First-principles data

At the r²SCAN level, In₆ReO₁₂ in R3̄ shows a phonon free energy at 50 K of 61 meV/atom, a phonon free energy at 100 K of 59 meV/atom, a phonon free energy at 200 K of 48 meV/atom, a phonon free energy at 298 K of 29 meV/atom, a phonon free energy at 600 K of -65 meV/atom and a phonon free energy at 1000 K of -247 meV/atom.
According to r²SCAN, ScSi4B18C in C2/m has a phonon free energy at 50 K of 117 meV/atom, a phonon free energy at 100 K of 117 meV/atom, a phonon free energy at 200 K of 114 meV/atom, a phonon free energy at 298 K of 108 meV/atom, a phonon free energy at 600 K of 63 meV/atom and a phonon free energy at 1000 K of -45 meV/atom.
At the r²SCAN level, Sr2Cu2CoO2Se2 in I4/mmm shows a phonon free energy at 50 K of 32 meV/atom, a phonon free energy at 100 K of 28 meV/atom, a phonon free energy at 200 K of 7 meV/atom, a phonon free energy at 298 K of -25 meV/atom, a phonon free energy at 600 K of -163 meV/atom and a phonon free energy at 1000 K of -406 meV/atom.
According to r2SCAN+U, RbWO(P₂O₇) in P2₁/c has a phonon free energy at 50 K of 87 meV/atom, a phonon free energy at 100 K of 85 meV/atom, a phonon free energy at 200 K of 74 meV/atom, a phonon free energy at 298 K of 57 meV/atom, a phonon free energy at 600 K of -28 meV/atom and a phonon free energy at 1000 K of -192 meV/atom.
According to r2SCAN+rVV10, AlSbO₃ in R3̄ has a phonon free energy at 50 K of 77 meV/atom, a phonon free energy at 100 K of 76 meV/atom, a phonon free energy at 200 K of 69 meV/atom, a phonon free energy at 298 K of 55 meV/atom, a phonon free energy at 600 K of -20 meV/atom and a phonon free energy at 1000 K of -174 meV/atom.
At the r2SCAN+rVV10 level, MgPSe₂S in C2/m shows a phonon free energy at 50 K of 42 meV/atom, a phonon free energy at 100 K of 39 meV/atom, a phonon free energy at 200 K of 23 meV/atom, a phonon free energy at 298 K of -3 meV/atom, a phonon free energy at 600 K of -122 meV/atom and a phonon free energy at 1000 K of -338 meV/atom.
According to r2SCAN+U, 12R-Ba₄CeMn₃O₁₂ has a phonon free energy at 50 K of 58 meV/atom, a phonon free energy at 100 K of 55 meV/atom, a phonon free energy at 200 K of 43 meV/atom, a phonon free energy at 298 K of 23 meV/atom, a phonon free energy at 600 K of -76 meV/atom and a phonon free energy at 1000 K of -263 meV/atom.
According to r²SCAN, Lu3(SeO3)4F in P63 has a phonon free energy at 50 K of 64 meV/atom, a phonon free energy at 100 K of 62 meV/atom, a phonon free energy at 200 K of 50 meV/atom, a phonon free energy at 298 K of 31 meV/atom, a phonon free energy at 600 K of -65 meV/atom and a phonon free energy at 1000 K of -248 meV/atom.